Simulation summary

SnV2CGe2 [P3m1]
functional: LDA
volume of the unit cell: 97.20 Å³
number of formula units Z: 1

WTi2TaC4 [R3m]
functional: r2SCAN
volume of the unit cell (hexagonal axes, Z = 3): 250.5 Å³
volume per atom: 10.44 Å³

Ca5BiSb2 [I4/mcm]
functional: r2SCAN+rVV10
volume of the unit cell (Z = 4): 981.8 Å³

ZrCoGa [P-62m]
functional: PBE
volume of the unit cell (9 atoms): 140.5 Å³
volume per atom: 15.61 Å³

Sb [I41/amd]
functional: WC
volume of the unit cell (4 atoms): 112.5 Å³
volume per atom: 28.12 Å³

SrMgZnSi2 [I-4m2]
functional: SCAN
volume of the unit cell (10 atoms): 204.3 Å³
volume per atom: 20.43 Å³

CuMnSeTe [Fmm2]
functional: rev-vdW-DF2
remark: not the ground state
volume of the unit cell: 353.9 Å³
number of formula units Z: 4

YBrCl2 [P1]
functional: LDA
volume of the unit cell (8 atoms): 220.8 Å³

WGeAs [C2/m]
functional: r2SCAN
volume of the unit cell: 202.4 Å³
number of atoms in the cell: 12

Hf2Co [I4/mcm]
functional: CHGNet 0.3.0 (machine-learned potential)
volume of the unit cell: 214.3 Å³
number of formula units Z: 4

Bi2Sb4O8BrCl [I4/mmm]
functional: r2SCAN
volume of the unit cell: 533.9 Å³
number of atoms in the cell: 32

HfZr2SnS8 [I-4]
functional: PET-MAD-S 1.6 (machine-learned potential)
volume of the unit cell (Z = 2): 504.0 Å³